DFT results

## CsRb4 (C2/m)
PBE results
cell volume V (10 atoms): 966.7 Å³

## Ca7La16BeSn8O48 (P1)
HSE06 results
unit cell volume (Z = 1): 1147 Å³

## AuGa4 (Ccce)
r2SCAN results
unit cell volume: 368.2 Å³
number of atoms in the cell: 20

## AgYPo2 (Imma)
r2SCAN results
volume of the unit cell: 1002 Å³
number of atoms in the cell: 32
volume per atom: 31.30 Å³

## Hf2TiO5 (Cmc21)
MACE-MPA-0 (machine-learned potential) results
volume of the unit cell (32 atoms): 428.9 Å³

## CaMg3Zn (P21/m)
r2SCAN results
volume of the conventional unit cell (10 atoms): 243.2 Å³

## Sr3Ir4Sn4 (I-43m)
r2SCAN results
conventional cell volume (Z = 2): 533.9 Å³
volume per atom: 24.27 Å³

## RbTlHg2Sb2 (P-3m1)
r2SCANh results
volume of the conventional unit cell: 208.5 Å³
number of atoms in the cell: 6

## Fe10GaB3 (Fm-3m)
r2SCAN results
cell volume (Z = 8): 1201 Å³

## ZrSn2SSe5 (P3m1)
rVV10 results
cell volume (Z = 1): 236.8 Å³

## Zn3GaAlSe6 (R3)
r2SCANh results
conventional cell volume (hexagonal axes): 789.0 Å³
number of atoms in the cell: 33
volume per atom: 23.91 Å³

## VCd3Ga3 (R-3m)
HSEsol results
cell volume (hexagonal axes): 382.6 Å³
number of formula units Z: 3

## Sc2GeSe4 (Fd-3m)
r2SCAN results
unit cell volume (56 atoms): 1448 Å³
volume per atom: 25.86 Å³

## Hg2SeTe (Pmmm)
PET-OMat-S (machine-learned potential) results
unit cell volume: 107.7 Å³
number of formula units Z: 1

## V3IrRh (Cmcm)
PET-OMat-S (machine-learned potential) results
unit cell volume (Z = 4): 276.8 Å³

## V2GeC MAX phase
RPBE results
unit cell volume: 97.36 Å³
number of atoms in the cell: 8

## NiCuSnSb (Pmma)
r2SCAN results
volume of the unit cell: 143.8 Å³
number of formula units Z: 2
volume per atom: 17.97 Å³

## SrCoRuP2 (I-4m2)
r2SCAN results
cell volume (10 atoms): 174.8 Å³
volume per atom: 17.48 Å³

## WRu2Ni3Al4 (P4mm)
r2SCAN results
cell volume V: 127.0 Å³
number of formula units Z: 1
volume per atom: 12.70 Å³

## La3NiGe2 (Pnma)
r2SCAN results
unit-cell volume (Z = 4): 631.9 Å³

## Ga3PAs2 (Immm)
MACE-MPA-0 (machine-learned potential) results
unit cell volume (Z = 2): 218.2 Å³
volume per atom: 18.18 Å³

## Ta6InSn (Pm-3)
SevenNet-0 (machine-learned potential) results
unit cell volume: 152.1 Å³
number of formula units Z: 1

## FrLuSe2 (R-3m)
MS0 results
volume of the unit cell (hexagonal axes): 384.5 Å³
number of formula units Z: 3
volume per atom: 32.04 Å³

## Li2BiSbO4 (Pmma)
PBE results
cell volume (Z = 2): 219.5 Å³